We ran r2SCAN on the Zr-Rh-Ir compound Zr$_{4}$Rh$_{5}$Ir (space group C2/m, #12) and found that its energy above hull is 18 meV/atom, its cohesive energy is 6.58 eV/atom, its states at Fermi level is 0.40 per eV per atom, its unenhanced Sommerfeld coefficient is 9.4 mJ/(mol K²), its density is 10.64 g/cm³ and its formation energy with spin-orbit coupling is -0.864 eV/atom.
We ran PBEsol+DMFT on the (100) surface of SrPdP (space group I41md) (6.3 Å film) and found that its electronic heat capacity coefficient γ is 3.921 mJ/(mol K²).
When Ca8In2Sn (space group C2/m) is calculated with r2SCAN, the energy above hull is 28 meV/atom, the cohesive energy is 2.71 eV/atom, the states at Fermi level is 0.39 per eV per atom, the unenhanced Sommerfeld coefficient is 10.1 mJ/(mol K²), the density is 3.03 g/cm³ and the formation energy with spin-orbit coupling is -0.465 eV/atom.
We ran PBEsol+DMFT on ScRuCo$_{2}$C (scandium ruthenium cobalt carbide) (space group P4/mmm, #123) (+2% biaxial strain in (001), no Poisson relaxation) and found that its electronic heat capacity coefficient γ is 18.125 mJ/(mol K²).